DFT results

According to r²SCAN, Sc2SbSe (space group Pmmn) has a phonon energy at which the cumulative resistivity at 77 K reaches 50% of its total of 19 meV.
According to r²SCAN, TmH2 (space group Fm-3m) has a phonon energy at which the cumulative resistivity at 77 K reaches 50% of its total of 15 meV.